Simulation summary

r²SCAN run on LaNi4Sb12 (Im-3) finished: conventional cell volume (Z = 2) = 799.0 Å³, volume per atom = 23.50 Å³
GGA-PBEsol run on Na3SeO4H (P-43m) finished: conventional cell volume (Z = 1) = 128.8 Å³
GGA-PBEsol run on NiTa4 (I4/m, No. 87) finished: volume of the unit cell = 163.6 Å³, number of atoms in the cell = 10
r²SCAN run on Fe3N (C2221) finished: cell volume (Z = 4) = 167.5 Å³